Crystal	Symmetry	System	measured	Theory	Result
Sc-Sn compound Sc2Sn	No. 62	-	-	a learned potential, harmonic, on a structure that the potential relaxed and DFT didn't	first phononic band gap edge ratio from a machine-learned interatomic potential (upper/lower, 1 when there is no gap) 1; ZPE (MLIP) 30.1 meV/atom; vibrational contribution to the entropy at T = 298 K (ML potential) 101.1 J/(mol K)
BaSrO2 (barium strontium oxide)	No. 194	-	-	a learned potential, harmonic, on a structure that the potential relaxed and DFT didn't	first phononic band gap edge ratio from a machine-learned interatomic potential (upper/lower, 1 when there is no gap) 1; ZPE (MLIP) 38.4 meV/atom; vibrational contribution to the entropy at T = 298 K (ML potential) 118.4 J/(mol K)
TaH (tantalum monohydride)	No. 66	element: H	-	PET-MAD, harmonic (on a structure that the potential relaxed and DFT didn't)	first phononic band gap edge ratio from a machine-learned interatomic potential (upper/lower, 1 when there is no gap) 5.47; ZPE (MLIP) 138.6 meV/atom; vibrational contribution to the entropy at T = 298 K (ML potential) 40.0 J/(mol K); constant-volume heat capacity CV at 298 K (MLIP, harmonic approximation) 26.0 J/(mol K); centroid of the H partial VDOS from a machine-learned force field (MLFF) 1366 cm⁻¹; one-dimensional root-mean-square displacement of hydrogen at 298 K (MLIP) 0.124 Å
AgCoS2 (silver cobalt sulfide)	No. 166	-	-	PET-MAD, harmonic (on a structure that the potential relaxed and DFT didn't)	first phononic band gap edge ratio from a machine-learned interatomic potential (upper/lower, 1 when there is no gap) 1; ZPE (MLIP) 45.4 meV/atom; vibrational contribution to the entropy at T = 298 K (ML potential) 113.2 J/(mol K); constant-volume heat capacity CV at 298 K (MLIP, harmonic approximation) 86.8 J/(mol K)
CuNiPt2O6 (copper nickel platinum oxide)	No. 71	-	-	PET-OMat, harmonic, on a structure that the potential relaxed and DFT didn't	first phononic band gap edge ratio from a machine-learned interatomic potential (upper/lower, 1 when there is no gap) 1; ZPE (MLIP) 69.1 meV/atom; vibrational contribution to the entropy at T = 298 K (ML potential) 184 J/(mol K)
NaMg4AlP4 (sodium magnesium aluminum phosphide)	No. 12	-	-	a learned potential, harmonic, on a structure that the potential relaxed and DFT didn't	first phononic band gap edge ratio from a machine-learned interatomic potential (upper/lower, 1 when there is no gap) 1; ZPE (MLIP) 44.5 meV/atom; vibrational contribution to the entropy at T = 298 K (ML potential) 256 J/(mol K)
Li2WO4 (lithium tungstate)	No. 19	-	Li2WO4 (trigonal, R-3): standard entropy 113 J/(mol K)	a learned potential, harmonic, on a structure that the potential relaxed and DFT didn't	first phononic band gap edge ratio from a machine-learned interatomic potential (upper/lower, 1 when there is no gap) 1.02; ZPE (MLIP) 76.5 meV/atom; vibrational contribution to the entropy at T = 298 K (ML potential) 116.2 J/(mol K)
LiCuIn2O4	P-3m1	element: Li	-	a learned potential, harmonic, on a structure that the potential relaxed and DFT didn't	first phononic band gap edge ratio from a machine-learned interatomic potential (upper/lower, 1 when there is no gap) 1.08; ZPE (MLIP) 58.6 meV/atom; vibrational contribution to the entropy at T = 298 K (ML potential) 181.6 J/(mol K); centroid of the Li partial VDOS from a machine-learned force field (MLFF) 240 cm⁻¹; one-dimensional root-mean-square displacement of lithium at 298 K (MLIP) 0.258 Å
Cs2HgCl4 (cesium tetrachloromercurate)	No. 40	-	-	PET-MAD, harmonic, on a structure that the potential relaxed and DFT didn't	first phononic band gap edge ratio from a machine-learned interatomic potential (upper/lower, 1 when there is no gap) 1.16; ZPE (MLIP) 17.9 meV/atom; vibrational contribution to the entropy at T = 298 K (ML potential) 361.9 J/(mol K)
Mg5ScAl7Si5N18	No. 1	-	-	a learned potential, harmonic, on a structure that the potential relaxed and DFT didn't	first phononic band gap edge ratio from a machine-learned interatomic potential (upper/lower, 1 when there is no gap) 1; ZPE (MLIP) 97.8 meV/atom; vibrational contribution to the entropy at T = 298 K (ML potential) 389 J/(mol K)
CsRbV2F6	Fm-3m	element: V	-	a learned potential, harmonic, on a structure that the potential relaxed and DFT didn't	first phononic band gap edge ratio from a machine-learned interatomic potential (upper/lower, 1 when there is no gap) 1.09; ZPE (MLIP) 42.6 meV/atom; vibrational contribution to the entropy at T = 298 K (ML potential) 277 J/(mol K); centroid of the V partial VDOS from a machine-learned force field (MLFF) 259 cm⁻¹; one-dimensional root-mean-square displacement of vanadium at 298 K (MLIP) 0.070 Å
TiSiTe	No. 129	-	-	a learned potential, harmonic, on a structure that the potential relaxed and DFT didn't	first phononic band gap edge ratio from a machine-learned interatomic potential (upper/lower, 1 when there is no gap) 1.1; ZPE (MLIP) 39.9 meV/atom; vibrational contribution to the entropy at T = 298 K (ML potential) 84.9 J/(mol K)